Compound	Symmetry	System	Functional	Remark	Result
monoclinic Ca₂RhAs₂	C2/m	-	r²SCAN	-	average Bader charge of Ca 1.38 e; average Bader charge of Rh -0.56 e; average Bader charge of As -1.10 e
rhombohedral In₂GaVO₆	R3	absolute temperature 600 K	r2SCAN+U	-	lattice contribution to the thermal conductivity parallel to a 3.4 W m⁻¹ K⁻¹; b-direction phonon thermal conductivity kph 3.4 W m⁻¹ K⁻¹; lattice thermal conductivity along the c axis 3.7 W m⁻¹ K⁻¹
MgZrPd2	-	(110) film, about 9 Å thick, with Ga for the outermost Mg	DFT-LDA	doubtful	average DOS within approximately ±0.2 eV of the Fermi level 0.629 states/eV per atom
tetragonal CuAuSn	I4/mmm	(101) slab, Cu termination above Sn and, on the other side, Sn termination above Au	r²SCAN	-	average surface energy 0.99 J/m^2; azimuthally averaged mean surface stress (tensile > 0) 0.6 N/m
monoclinic CuPd₃F₉	Cc	-	r2SCAN+U	-	mean atomic volume 14.6 Å^3/atom
cubic Mg₆GeO₈	Fm3̄m	-	r²SCAN	-	unit cell dimension a 8.386 Å; volumetric mass density 3.901 g/cm3; mean nearest-neighbour (NN) spacing 2.008 Å; average distance between Mg and its 6 nearest neighbours 2.102 Å
beta-RuP₄	P1̄	-	HSE06 + SOC	-	thermopower of the undoped material at 900 K assuming DOS-proportional scattering -359 uV/K
tetragonal MgInBr₂Cl	P4/mmm	under uniaxial strain of +1% in the [110] direction	GGA-PBEsol	-	mean atomic volume 27.0 Å^3/atom